Formula & Symmetry & Theory & Result \\
\hline
Ca$_3$AsN & Im$\bar{3}$, #204 & DFT-PBEsol & conventional cell volume (Z = 8) 833.6 Å³ \\
Li2OsP2 & P4/mbm & DFT-PBEsol & volume of the unit cell 136.4 Å³; number of formula units Z 2 \\
BeMg$_2$Te$_3$ & Cmc2$_1$, #36 & PET-OMAD-S+D3(BJ) (machine-learned potential) & volume of the unit cell (24 atoms) 672.5 Å³ \\
modified pyrochlore RbNiCrF$_6$ & Imma, #74 & PBE+U & volume of the unit cell (36 atoms) 560.9 Å³ \\
Gd$_3$Ir$_2$In$_3$Bi & P$\bar{6}$, #174 & DFT (r2SCAN) & volume of the unit cell 211.9 Å³; number of formula units Z 1 \\
bismuth sesquioxide & R$\bar{3}$c, #167 & PET-OMat-S+D3(BJ) (machine-learned potential) & volume of the unit cell (hexagonal axes) 481.9 Å³; number of atoms in the cell 30; volume per atom 16.06 Å³ \\
EuZrS3 & Pnma & DFT (r2SCAN) & conventional cell volume (20 atoms) 458.6 Å³ \\
Ta$_4$GaTe$_4$S$_4$ & F$\bar{4}$3m, #216 & DFT (LDA) & unit cell volume (Z = 4) 1217 Å³; volume per atom 23.40 Å³ \\